| formula | space group | functional | refractive index at long wavelengths | electronic permittivity | refractive index at 589 nm | birefringence at long wavelengths | birefringence at 589 nm | Abbe number |
|---|---|---|---|---|---|---|---|---|
| C5H12ClN | P2_1/c, monoclinic | r2SCAN+rVV10 shifted to the HSE06 gap | 1.63 | 2.67 | 1.65 | 0.106 | 0.117 | 43 |
| C22H18Cl2N2Pd | P-1, triclinic | r2SCAN+rVV10 shifted to the HSE06 gap | 1.83 | 3.35 | 1.88 | 0.324 | 0.366 | 21 |